DFT results

Q: What does r²SCAN give for TiTa3N6 (titanium tantalum nitride) (space group #206)?
A: The theoretical band gap is 0.00 eV.

Q: What does r²SCAN give for the (0001) surface of intermetallic ZrZn3 (space group #194) (d_slab = 10.8 Å)?
A: The theoretical band gap is 0.00 eV.

Q: What does SOGGA give for CeMn3B2 (cerium manganese boride) (space group #191)?
A: The theoretical band gap is 0.00 eV.

Task: estimate the HSE result for Cd6InSb (space group I4/mmm).
Answer: theoretical band gap 0.00 eV

Task: estimate the r²SCAN+rVV10 result for olivine-type Ca2GeS4.
Answer: theoretical band gap 2.94 eV

Q: What does r²SCAN give for ordered In0.6Al0.4As0.4Sb0.6 (space group #160)?
A: The theoretical band gap is 0.00 eV.

Q: What does r²SCAN+U give for FeRhO3 (iron rhodium oxide) (space group #161)?
A: The theoretical band gap is 1.56 eV.

Q: What does HSE give for InGa5AsSb5 (space group #156)?
A: The theoretical band gap is 0.61 eV.

Task: estimate the HSE result for Mg2ZnAs2 (magnesium zinc arsenide) (space group #156).
Answer: theoretical band gap 1.14 eV

Q: What does HSE give for ordered AgAl0.5Ga0.5O2 (space group #12)?
A: The theoretical band gap is 2.49 eV.

Q: What does r²SCAN give for intermetallic LiCo2Rh (space group #99)?
A: The theoretical band gap is 0.00 eV.

Q: What does HSE give for SrCaYBiO6 (space group P21)?
A: The theoretical band gap is 3.83 eV.